Task: estimate the TPSS result for CaFe2Si2 [I4/mmm].
Answer: mean density of states in a window of roughly ±0.2 eV centred on EF 0.713 states/eV per atom, spin polarization around the Fermi energy -40.91 % and largest local spin magnetic moment μ_spin 1.635 Bohr magnetons

Task: estimate the GGA-PBEsol result for Li₃MgHf₈Zr₄N₁₆ [No. 139] (wavelength: 633, thickness: 10).
Answer: redness (a*) -8, b* component in CIE L*a*b* color space -17, CIE 1976 a,b chroma 19, solar absorptance of a flat surface 47 %, visible light transmittance of a film 10 nm thick 82 % and hyperbolic window width ΔE 0.00 eV